Computed values

[revPBE] Co2PI (space group P-6m2): conventional cell volume = 65.36 Å³, number of atoms in the cell = 4
[r2SCAN] Y3HfN4 (space group C2/m): unit cell volume = 219.0 Å³, number of formula units Z = 2
[PBEsol] zinc blende AlSb: unit cell volume = 234.7 Å³, number of formula units Z = 4
[PBEsol] roquesite (CuInS2): cell volume V = 331.0 Å³, number of formula units Z = 4, volume per atom = 20.68 Å³
[PBE+rVV10L] rock salt CaSe (space group Fm-3m): unit-cell volume = 208.2 Å³, number of formula units Z = 4
[r²SCAN+rVV10] RaIBr (space group P4/nmm): cell volume V (6 atoms) = 241.8 Å³
[r2SCAN] Ho3InAs4 (space group Pm-3m): unit-cell volume (Z = 1) = 193.0 Å³
[r²SCAN+rVV10] Ta12W4InSe7 (space group P4mm): cell volume V (24 atoms) = 437.5 Å³
[MACE-MPA-0 (machine-learned potential)] Zr3Ni4Ge4 (space group Immm): unit cell volume = 336.2 Å³, number of formula units Z = 2
[M06-SX] MgZrPdHg (space group F-43m): cell volume (Z = 4) = 305.8 Å³
[EAM (force field)] FePtNi2 (space group Pmmm): unit cell volume = 46.14 Å³, number of atoms in the cell = 4
[r²SCAN+rVV10] Li5Yb2PbBi2 (space group I4mm): cell volume (Z = 2) = 447.8 Å³
[r2SCAN] CaNd3ON3 (space group P4/mmm): conventional cell volume = 132.0 Å³, number of atoms in the cell = 8
[r2SCAN] YTc3B2 (space group P6/mmm): unit cell volume (Z = 1) = 82.68 Å³, volume per atom = 13.78 Å³
[PBEsol] Li3PdGa2Al3 (space group P-62m): unit cell volume (9 atoms) = 136.7 Å³
[RPBE] ordered Sn0.5Ge0.25Si0.25 (space group R3m): cell volume V (hexagonal axes, 12 atoms) = 362.2 Å³
[r2SCAN] SrMgP3O2N5 (space group P21/c): unit cell volume = 564.0 Å³, number of atoms in the cell = 48
[PBEsol] SnGe2Si3N8 (space group Pm): unit cell volume = 167.5 Å³, number of formula units Z = 1
[r2SCAN] BaMgZn2Ge2 (space group P-3m1): volume of the conventional unit cell = 131.7 Å³, number of formula units Z = 1
[r2SCAN] Be4N2Se (space group Fd-3m): cell volume (Z = 8) = 509.0 Å³
[GFN1-xTB (tight binding)] ordered Si0.5Ge0.5 (space group P3m1): unit cell volume (8 atoms) = 184.5 Å³
[PBEsol] Hf2In2C (space group R-3m): cell volume V (hexagonal axes, Z = 3) = 284.9 Å³
[PBEsol] CoCuAl2 (space group P4/mmm): unit-cell volume (Z = 1) = 48.22 Å³
[SOGGA] LaScMo10 (space group I4/mmm): unit cell volume (Z = 2) = 394.4 Å³
[r²SCAN+rVV10] CaSnSiS4 (space group Pnma): unit cell volume = 699.4 Å³, number of formula units Z = 4
[r2SCAN] PbTi4S8 (space group R-3m): volume of the unit cell (hexagonal axes, 39 atoms) = 870.5 Å³
[mBEEF] VHfCN (space group I41md): unit cell volume = 166.6 Å³, number of atoms in the cell = 16, volume per atom = 10.41 Å³
[PBEsol] CdCu4S4Se (space group R3m): volume of the unit cell (hexagonal axes) = 556.9 Å³, number of atoms in the cell = 30, volume per atom = 18.56 Å³
[r²SCAN+rVV10] KInSb4 (space group Pnma): unit-cell volume (24 atoms) = 835.4 Å³, volume per atom = 34.81 Å³
[r²SCAN+D4] LaGeSe3 (space group P21/c): cell volume = 503.8 Å³, number of formula units Z = 4
[r2SCAN] ThAl2Si2 (space group P4/mmm): volume of the unit cell = 92.70 Å³, number of formula units Z = 1
[PBE+U] Na13LiMn2O9 (space group P3): unit cell volume = 362.5 Å³, number of atoms in the cell = 25